Calculated properties

Br4 Rb2 Sr1 in Pbam, No. 55 by r²SCAN+rVV10 => VB1–VB2 splitting 0.04 eV
Cu1 Er1 Pb1 in P6_3mc, No. 186 by r²SCAN => interband part of Im ε(ω) at a photon energy of 3 eV 13, interband part of Im ε(ω) at a photon energy of 5 eV 9.6
Sc6Fe2Ge in Immm by r²SCAN => unscreened plasma frequency 1.51 eV, vF,rms 1.57 ×10⁵ m/s, λ × ρ0 38.2 ×10⁻¹⁶ Ω m², plasma frequency along the direction where it is lowest 1.12 eV, plasma frequency along the direction where it is highest 1.82 eV, ρλ product along the best axis 27.3 ×10⁻¹⁶ Ω m²
BiCuOSe (bismuth copper selenium oxide) in P4/nmm, No. 129 by revTPSS => G (polycrystalline average) 36.3 GPa, tensile modulus (isotropic) 95.8 GPa, isotropic Poisson's ratio 0.318, elastic stiffness c11 154 GPa, elastic stiffness c12 72.6 GPa, elastic stiffness c13 66.7 GPa [experiment: Young's modulus 76.5 GPa (298 K), Poisson's ratio 0.25]
Br6 Cu2 Tc1 in R-3, No. 148 by HSE => calculated electronic band gap 1.6 eV
Ag2 Ga2 Mg3 in Immm, No. 71 by r²SCAN => Ag 4d electron count per atom (filled states) 9.8, normalized first moment of the occupied Ag 4d projected density of states about EF -5.58 eV, Ga 4s electron count per atom (filled states) 1.4, normalized first moment of the occupied Ga 4s projected density of states about EF -6.55 eV, Ga 4p electron count per atom (filled states) 2.9, normalized first moment of the occupied Ga 4p projected density of states about EF -3.35 eV
ordered NaI0.2Cl0.8 in I4/m, No. 87 by r²SCAN+rVV10 => electron effective mass for density of states calculations 0.37 m_0, effective density of states in the conduction band at 300 K 5.7e+18 cm^-3, energy separation to the next conduction band 2.62 eV, hole mass 5.9 m_0, hole DOS mass mdh 11 m_0, effective density of states in the valence band at 300 K 8.8e+20 cm^-3
TiO2(112) [I4_1/amd] covered by SrRuO3(010) by r²SCAN+rVV10 (remark: this method failed a lab check: work of separation) => interfacial work of separation 1.59 J/m²
K1 O3 Te1 Tl1 in P-3, No. 147 by r²SCAN => thallium electric field gradient (Vzz) 1.09 ×10²¹ V/m², EFG asymmetry parameter η at the Tl site 0.00, tellurium electric field gradient (Vzz) -38.0 ×10²¹ V/m², EFG asymmetry parameter η at the Te site 0.00, oxygen electric field gradient (Vzz) 10.2 ×10²¹ V/m², EFG asymmetry parameter η at the O site 0.13
Sr6YAl(BO3)6 in R-3 by r²SCAN => formation energy per atom -3.1 eV atom⁻¹
CaMnInBr5 in C2/c by r²SCAN+U+rVV10 => conduction-band effective mass 1.50 m_0
Ce2CrRhP2O2 in P-4m2 by r²SCAN => calculated electronic band gap 0.0 eV
(100) C5H9Cl5MoNO2 surface in P2_1, No. 4, H termination above H, half a plane of H, 2 C, half a plane of H, OH and Cl by r²SCAN+rVV10 => energy of occupied surface states above the valence band maximum 0.17 eV, scalar surface stress ½ Tr f (positive if tensile) 0.0 N/m
SnS2(0001) covered by Rb2S(111) by r²SCAN+rVV10 => interfacial work of separation 0.281 J/m², minimum distance across the interface d_min 3.28 Å, interface dipole (ID) -2.36 eV
Cu1 H3 Na2 in Cmce, No. 64, Sr_{Na} center, 8f (0, 0.05, 0.15), at equilibrium with the competing phases the host would decompose into by r²SCAN with HSE06 band edges (remark: further charges may be stable) => E_f(q = +1, EF = E_VBM) -0.87 eV, E_f(q = -1, EF = E_VBM) 5.69 eV
Rb2Se2 in P-62m by r²SCAN+rVV10 => rms atomic displacement of rubidium per Cartesian direction at 0 K 0.056 Å, rms atomic displacement of selenium per Cartesian direction at 0 K 0.055 Å
N4 Nb2 Ta1 V1 in Pmm2, No. 25, (001)-plane biaxial strain: +2% by GGA-PBEsol (remark: without LO-TO splitting) => maximum zone-center phonon frequency (no LO-TO splitting) 631 1/cm
Mn1 Na5 O4 in Pmn2_1, No. 31 by HSE => calculated electronic band gap 3.0 eV
(100) Rb2 Sn1 Te4 surface in P2_1/c, No. 14 by r²SCAN+rVV10 => surface energy per unit area 0.2 J/m²
amorphous Si57Y43 oxide by r²SCAN (remark: a learned potential made the glass) => energy of formation per atom -3.294 eV atom⁻¹
Cu1 Ga1 Sn1 in F-43m, No. 216 by r²SCAN => elastic tensor component C11 113 GPa, elastic tensor component C12 64.6 GPa, elastic tensor component C44 25.9 GPa
Ga4 Mo1 Ru5 in P4/mmm, No. 123 by r²SCAN => average Mo Bader charge 0.77 e, average Ru Bader charge -0.59 e, average Ga Bader charge 0.55 e
Ba2 P2 Zn1 in Cmc2_1, No. 36 by r²SCAN+rVV10 => Pugh's ratio B/G 1.75, longitudinal sound velocity vL 3.94 km/s, transverse elastic wave velocity vt 2.24 km/s, mean acoustic wave velocity 2.49 km/s, Debye temperature 240 K, glass limit of κ_lat 0.49 W/m·K
Rh9 Ti2 W1 in R3m, No. 160, neutral V_{Rh} center, at the Rh-rich extreme by r²SCAN => defect formation enthalpy ΔHf 2.6 eV
Ba2 O3 Pt1 in Immm, No. 71 by r²SCAN with spin–orbit coupling (remark: The undoped crystal's own electrons and holes change the coefficient by 10 μV/K or more up to 10¹⁸ per cm³ at 300 K, up to 10²⁰ at 600 K and up to 10²⁰ at 900 K, and the second set's often at heavier doping and lower temperature too. Those values, of which some even have their sign reversed, hang on the gap, and on giving electrons and holes the same relaxation time. r2SCAN usually makes a gap too narrow. HSE06 gives these bands a gap of 1.71 eV) => undoped electrical conductivity over relaxation time at 300 K 0.0041 ×10¹⁸ per Ω m s, undoped electrical conductivity over relaxation time at 600 K 0.50 ×10¹⁸ per Ω m s, undoped electrical conductivity over relaxation time at 900 K 3.0 ×10¹⁸ per Ω m s
monolayer PtTe2 stacked on monolayer MoSeTe by r²SCAN+rVV10 with HSE06 band edges => electron barrier from MoSeTe into PtTe2 -0.412 eV
HgP2 in R3m, electrons by HSE06 with spin–orbit coupling => max. power factor/τ (T = 300 K) 28 ×10¹⁰ W/(m K² s), max. power factor/τ (T = 600 K) 78 ×10¹⁰ W/(m K² s), max. power factor/τ (T = 900 K) 130 ×10¹⁰ W/(m K² s)
Ba24RuV7O40 in I-4m2 by r²SCAN+U => formation energy per atom -2.9 eV atom⁻¹
Li2VO2F in C2/m by r²SCAN+U shifted to the HSE06 gap => refractive index at 589 nm at 7° to the c axis 1.78, principal refractive index at 589 nm (axis close to the bc-plane normal) 1.96, refractive index for 589 nm light polarised parallel to the b-axis 2.31
InGaAs2(112) [zincblende (110)]/AlGaAs2(112) [zincblende (110)] interface, lattice match 2 by HSE (remark: not checked against measurements) => hole barrier from InGaAs2 into AlGaAs2 0.38 eV, electron barrier from AlGaAs2 into InGaAs2 -0.80 eV
AuI (aurous iodide) in P4_2/ncm, No. 138 by r²SCAN, corrected for spin-orbit coupling => calculated direct band gap 2.07 eV
MgBeTi2V2O8 in C2221 by r²SCANh => maximum local moment m_max 1.74 μB, magnetisation μ0M 0.00 T, energetic preference for ferromagnetism over the lowest-lying alternative ordering -137 meV per magnetic atom